Calculated properties

| crystal | space group | functional | result |
|---|---|---|---|
| Ta2TiMo5 | Fmmm | EAM (force field) | cell volume (Z = 4) 523.2 Å³ |
| hexagonal Rh3In | P63/mmc, #194 | r²SCAN | unit cell volume 121.4 Å³; number of formula units Z 2 |
| Mg9InAl2 | P4/mmm | SevenNet-0 (machine-learned potential) | volume of the unit cell 258.8 Å³; number of formula units Z 1; volume per atom 21.57 Å³ |
| trigonal Pb2HgSe2Te | P-3m1, #164 | r2SCAN-L | unit cell volume 176.9 Å³; number of atoms in the cell 6; volume per atom 29.49 Å³ |